DFT results

- TaFeGe in Pnma: r2SCAN meta-GGA heat capacity at constant volume (50 K) 18.3 J/(mol K), heat capacity at constant volume (100 K) 43.5 J/(mol K), heat capacity at constant volume (200 K) 63.6 J/(mol K), heat capacity at constant volume (298 K) 69.3 J/(mol K), heat capacity at constant volume (600 K) 73.5 J/(mol K), heat capacity at constant volume (1000 K) 74.4 J/(mol K)
- fcc actinium (Ac): r2SCAN meta-GGA heat capacity at constant volume (50 K) 21.5 J/(mol K), heat capacity at constant volume (100 K) 24.0 J/(mol K), heat capacity at constant volume (200 K) 24.7 J/(mol K), heat capacity at constant volume (298 K) 24.8 J/(mol K), heat capacity at constant volume (600 K) 24.9 J/(mol K), heat capacity at constant volume (1000 K) 24.9 J/(mol K)
- Nb₃AlC₂ in No. 194: r2SCAN meta-GGA heat capacity at constant volume (50 K) 12.0 J/(mol K), heat capacity at constant volume (100 K) 49.2 J/(mol K), heat capacity at constant volume (200 K) 93.6 J/(mol K), heat capacity at constant volume (298 K) 115.8 J/(mol K), heat capacity at constant volume (600 K) 139.2 J/(mol K), heat capacity at constant volume (1000 K) 145.8 J/(mol K)
- LaCuMnSe₃ in No. 11: r2SCAN meta-GGA heat capacity at constant volume (50 K) 63.0 J/(mol K), heat capacity at constant volume (100 K) 114.0 J/(mol K), heat capacity at constant volume (200 K) 139.2 J/(mol K), heat capacity at constant volume (298 K) 144.6 J/(mol K), heat capacity at constant volume (600 K) 148.2 J/(mol K), heat capacity at constant volume (1000 K) 149.4 J/(mol K)
- Li₂WO₃(TeO₃) in No. 14: r2SCAN meta-GGA heat capacity at constant volume (50 K) 31 J/(mol K), heat capacity at constant volume (100 K) 77 J/(mol K), heat capacity at constant volume (200 K) 148 J/(mol K), heat capacity at constant volume (298 K) 186 J/(mol K), heat capacity at constant volume (600 K) 228 J/(mol K), heat capacity at constant volume (1000 K) 241 J/(mol K)
- HfZrS₄ in No. 12: r2SCAN+rVV10 heat capacity at constant volume (50 K) 31.2 J/(mol K), heat capacity at constant volume (100 K) 73.8 J/(mol K), heat capacity at constant volume (200 K) 120.0 J/(mol K), heat capacity at constant volume (298 K) 135.0 J/(mol K), heat capacity at constant volume (600 K) 145.8 J/(mol K), heat capacity at constant volume (1000 K) 148.2 J/(mol K)
- Ho3ScO6 in R-3: r2SCAN meta-GGA heat capacity at constant volume (50 K) 31 J/(mol K), heat capacity at constant volume (100 K) 81 J/(mol K), heat capacity at constant volume (200 K) 160 J/(mol K), heat capacity at constant volume (298 K) 199 J/(mol K), heat capacity at constant volume (600 K) 235 J/(mol K), heat capacity at constant volume (1000 K) 244 J/(mol K)
- tin sesquisulfide (Sn2S3) in No. 11: r2SCAN+rVV10 heat capacity at constant volume (50 K) 37.5 J/(mol K), heat capacity at constant volume (100 K) 75.0 J/(mol K), heat capacity at constant volume (200 K) 106.5 J/(mol K), heat capacity at constant volume (298 K) 116.0 J/(mol K), heat capacity at constant volume (600 K) 122.5 J/(mol K), heat capacity at constant volume (1000 K) 124.0 J/(mol K) [expt.: Sn2S3 (Pnma): heat capacity 28.711 cal/(mol K) (298 K)]
- Ca₅Si₂N₆ in No. 12: r2SCAN meta-GGA heat capacity at constant volume (50 K) 31 J/(mol K), heat capacity at constant volume (100 K) 94 J/(mol K), heat capacity at constant volume (200 K) 186 J/(mol K), heat capacity at constant volume (298 K) 238 J/(mol K), heat capacity at constant volume (600 K) 296 J/(mol K), heat capacity at constant volume (1000 K) 313 J/(mol K)
- gallium orthoarsenate (GaAsO4) in No. 20: r2SCAN meta-GGA heat capacity at constant volume (50 K) 22.2 J/(mol K), heat capacity at constant volume (100 K) 48.6 J/(mol K), heat capacity at constant volume (200 K) 84.0 J/(mol K), heat capacity at constant volume (298 K) 105.6 J/(mol K), heat capacity at constant volume (600 K) 133.8 J/(mol K), heat capacity at constant volume (1000 K) 143.4 J/(mol K) [expt.: GaAsO4 (P3121): heat capacity 118.26 J/(mol K) (298 K)]
- C₁₀H₆CaN₄O₄ in No. 141: r2SCAN+rVV10 heat capacity at constant volume (50 K) 62 J/(mol K), heat capacity at constant volume (100 K) 123 J/(mol K), heat capacity at constant volume (200 K) 200 J/(mol K), heat capacity at constant volume (298 K) 268 J/(mol K), heat capacity at constant volume (600 K) 420 J/(mol K), heat capacity at constant volume (1000 K) 512 J/(mol K)
- Li2CdGeO4 in Pmn21: r2SCAN meta-GGA heat capacity at constant volume (50 K) 23.2 J/(mol K), heat capacity at constant volume (100 K) 55.2 J/(mol K), heat capacity at constant volume (200 K) 112.8 J/(mol K), heat capacity at constant volume (298 K) 147.2 J/(mol K), heat capacity at constant volume (600 K) 183.2 J/(mol K), heat capacity at constant volume (1000 K) 193.6 J/(mol K)